## GaYN2 [P-4m2]
GGA-PBEsol results
crystal density: 5.360 g cm⁻³
average nearest-neighbor distance ⟨dNN⟩: 2.065 Å
lattice constant a: 3.459 Å
unit-cell edge length c: 4.832 Å
mean bond length between the Y site and its 4 nearest neighbours: 2.213 Å